B2 YZn by PBE → volume of the unit cell (Z = 1) 45.71 Å³
Sr2InSbO6 (No. 12) by optB88-vdW → unit cell volume (20 atoms) 280.9 Å³
GeSi15 (Amm2) by r2SCAN → volume of the conventional unit cell 648.3 Å³, number of atoms in the cell 32
Mg6SnSiNF (No. 216) by vdW-DF3-opt1 → volume of the conventional unit cell 655.7 Å³, number of formula units Z 4